Calculated properties

C15H9BrMnN3O3 in P-1
functional: r²SCAN+rVV10
main component Vzz of the EFG tensor at Mn: 4.28 ×10²¹ V/m²
electric field gradient asymmetry η at the manganese nucleus: 0.49
unsigned quadrupole coupling constant (QCC) of Mn: 34.1 MHz
highest-frequency Mn NQR line: 9.82 MHz
main component Vzz of the EFG tensor at Br: 26.4 ×10²¹ V/m²
electric field gradient asymmetry η at the bromine nucleus: 0.11

rhombohedral Mg₂CdZn₂O₅ in R-3m
functional: DFT (PBEsol)
orientationally averaged refractive index in the long-wavelength limit: 2.146

rhombohedral K₄TlNp₃Se₈ in R-3m
functional: r²SCAN+rVV10
atomic volume: 30.2 Å^3/atom

tetragonal MnPt₂Al in P4/mmm, (110) surface plane, 4.0-Å-thick slab
functional: DFT-LDA
remark: not the ground state
work function: 4.91 eV